CuSn₂Sb₃ in Cc, monoclinic
functional: PBEsol
unit cell volume: 749.5 Å³
number of formula units Z: 4

α-MoB2 in P6/mmm
functional: r²SCAN
unit cell volume: 26.24 Å³
number of atoms in the cell: 3

BaGaSi in Pmmm
functional: MACE-MPA-0 (machine-learned potential)
unit cell volume: 161.1 Å³
number of atoms in the cell: 6

In₃AlP₃Sb in Cm, monoclinic
functional: AM05
unit cell volume: 427.8 Å³
number of formula units Z: 2
volume per atom: 26.74 Å³

Na₃TlCl₄ in Pm-3m, cubic
functional: r2SCAN+rVV10
unit cell volume: 205.2 Å³
number of formula units Z: 1

Zn₄Sb₂S in P4/mmm, tetragonal
functional: PBEsol
unit cell volume: 154.9 Å³
number of atoms in the cell: 7

AgGa₂Sn₂ in P4/mbm, tetragonal
functional: r²SCAN
unit cell volume (10 atoms): 217.7 Å³
volume per atom: 21.77 Å³

CeAu₂Sn₂ in I4/mmm, tetragonal
functional: PBEsol
unit cell volume: 235.2 Å³
number of formula units Z: 2

In₃GaO₆ in Ia-3, cubic
functional: r²SCAN
unit cell volume: 981.6 Å³
number of formula units Z: 8
volume per atom: 12.27 Å³

Na3PS4 in I-43m
functional: optB88-vdW
unit cell volume: 339.1 Å³
number of atoms in the cell: 16

Ca₂₆ZnF₅₄ in Fm-3m, cubic
functional: r²SCAN
unit cell volume (324 atoms): 4296 Å³

In₃Sb₄Se₃ in P-3m1, trigonal
functional: r²SCAN
unit cell volume: 675.0 Å³
number of atoms in the cell: 20

HgCdSeTe in I2₁2₁2₁, orthorhombic
functional: optPBE-vdW
unit cell volume: 540.9 Å³
number of atoms in the cell: 16

8H-ZnS
functional: Stillinger-Weber (force field)
unit cell volume (16 atoms): 315.9 Å³

Fr₂AgF₆ in Fm-3m, cubic
functional: r²SCAN
unit cell volume (Z = 4): 778.5 Å³

IrPtAl2 in P4/mmm
functional: PET-OMAD-S (machine-learned potential)
unit cell volume (4 atoms): 55.51 Å³